Simulation summary

YAgGe2S6 in C2/c, monoclinic by DFT (r2SCAN) → energy above hull (E_hull) 56 meV/atom, cohesive energy per atom 4.06 eV atom⁻¹, theoretical density 3.84 g/cm3
Sc3IrZn8 in R3m by DFT (r2SCAN) → lightness (L*) 76, colour parameter a* 2, b* (CIELAB color) 3, C* (CIELAB color) 4
RbAgGaF6 in C2, monoclinic by hybrid DFT (HSE06) (remark: doubtful: the average over energy may be far from the value at the Fermi level itself, and can even change the other way) → density of states within about 0.2 eV of the Fermi energy 0.570 states/eV per atom
AlV3O9 in C2/c, monoclinic by DFT (r2SCAN) → stiffness coefficient c46 2.1 GPa
ordered ZnSe0.8S0.2 in I-4, tetragonal by r2SCAN+rVV10 → net magnetic moment μ 0.00 μB/atom
Si0.82Al0.18O1.91 glass by r2SCAN+rVV10 (remark: a learned potential made the glass; this method failed its lab check; its conductivities tend to be low) → thermal conductivity at 600 K from Allen-Feldman theory 1.14 W/mK
HfScCu2Si2 in P2_1/m, monoclinic, biaxially strained by -2.4% in the (100) plane by SG4 → density of states within about 0.4 eV of the Fermi energy 0.449 states/eV per atom
AuSn4SeS2 in P2/m, monoclinic by DFT (r2SCAN) → wavelength of the reflectance dip 520 nm, reflectance at the local minimum of the reflection spectrum 56 %
BaTeF6 in C2/m, monoclinic by hybrid DFT (HSE06) (remark: doubtful) → wavenumber of the lowest-lying optical phonon at the Brillouin zone centre (negative if imaginary) -73.94 cm-1
cobalt(II) tetrachloroaluminate in C2/c, monoclinic by r2SCAN+U+rVV10 → Co a-axis RMS displacement at 298 K 0.154 angstrom, rms vibrational amplitude of Co in the b direction at 298 K 0.152 angstrom, 298 K rms displacement ⟨u_c²⟩^(1/2) of cobalt atoms 0.119 angstrom, Al a-axis RMS displacement at 298 K 0.143 angstrom, rms vibrational amplitude of Al in the b direction at 298 K 0.154 angstrom, 298 K rms displacement ⟨u_c²⟩^(1/2) of aluminum atoms 0.120 angstrom
Cd3Dy in I4/mmm, tetragonal by DFT (PBEsol) → heat of formation -0.31 eV atom⁻¹
Pnna BiNbO4(010) on F-43m AlP(110) by r2SCAN+rVV10 with HSE06 band edges → ΔE_v (BiNbO4 relative to AlP) -1.50 eV
BiRhO3 in Cmcm, orthorhombic by r2SCAN shifted to the HSE06 gap → n (E ∥ a, λ = 589 nm) 3.43, n_b(589 nm) 3.20, refractive index n_c at 589 nm 3.14
LiSc2Ni in P4/mmm by AM05 (remark: doubtful: it includes the strain energy of another functional's geometry) → heat of formation -0.15 eV atom⁻¹
zinc oxysulfate in P2_1/m, monoclinic by DFT (r2SCAN) → calculated band gap 4.17 eV
Pr2CoTiO6 in P21/c by r2SCAN+U → energy separation to the next valence band of the same spin 0.00 eV
Rh2CuAl in P2/m by MACE-MPA-0 (machine-learned potential) → K_0 181 GPa
LiCd2InS4 in Cm, monoclinic by PBEsol, with HSE06's band energies → percentage of n-type resistivity due to acoustic-phonon scattering, rounded to the nearest 5% 5 %, electron momentum relaxation time 31 fs, electron mobility μ_e along the most favorable axis, from full electron–phonon matrix elements 230 cm2/V·s, magnitude of the thermoelectric power α for electron doping of 10¹⁸ cm⁻³ within that model 270 μV/K, conduction-band density-of-states mass from the HSE06 band structure 0.24 m_e, electron mobility weighted by the density-of-states effective mass to the power 3/2 25 cm2/V·s
zinc oxide in P3m1, trigonal, (0001) biaxial strain, ε_∥ = +2.4%, ε_⊥ = 0 by hybrid DFT (HSE06) → wavenumber of the lowest-lying optical phonon at the Brillouin zone centre (negative if imaginary) 63.84 cm-1
InAl2B2As5 in R3m, rhombohedral, strained +3.38% in shear between [11-20] and [0001] by DFT (r2SCAN) → wavenumber of the lowest-lying optical phonon at the Brillouin zone centre (negative if imaginary) 39.13 cm-1
Ba2MgAs2 in Cmc2_1, orthorhombic by r2SCAN+rVV10 → Pugh's ductility index (B/G) 1.66, P-wave velocity V_P 3.88 km s⁻¹, shear wave velocity 2.24 km s⁻¹, mean acoustic wave velocity 2.49 km s⁻¹, Debye temperature 233 K, κ_L,min 0.46 W/mK
Al-O-N glass (42.9 at.% O and 14.3 at.% N, balance Al), H_i defect, arithmetic mean over sites by hybrid DFT (HSE06) (remark: this method missed its lab check in oxides; a learned potential made the glass) → E_vert(-1→0) referenced to the valence band maximum 0.26 eV, E_CBM − ε_vert(-1→0) 4.43 eV
wurtzite aluminum nitride, B_Al–N_i pair by PBE0 (remark: the host may rearrange around B_Al–N_i(-3); B_Al–N_i(-3) may not be converged) → E(−/3−) - E_VBM 5.49 eV
CsRb3Cd2Pb2 in Pm, monoclinic by DFT (r2SCAN) → electric field gradient V_zz at Cs -4.15 ×10²¹ V/m², cesium electric field gradient (EFG) asymmetry parameter 0.20, size of the Cs NMR quadrupolar coupling C_Q 0.344 MHz, highest nuclear quadrupole resonance frequency of cesium 0.073 MHz, electric field gradient V_zz at Cd -22.5 ×10²¹ V/m², cadmium electric field gradient (EFG) asymmetry parameter 0.27